Q: What does r2SCAN+U give for FeMoO4 (iron(II) molybdate) in Cmmm?
A: The gain of the lowest order found, collinear or not, over the try's own is 0.0 meV per magnetic atom, the gain of a non-collinear order with the crystal held is 0.0 meV per magnetic atom, the gain of a non-collinear order over the lowest collinear one is 0.0 meV per magnetic atom, the gain of a non-coplanar order over the lowest flat or collinear one is 0.0 meV per magnetic atom, the lead of the lowest order, collinear or not, over parallel spins is 80 meV per magnetic atom and the magnetisation with spins free to turn is 0.00 T.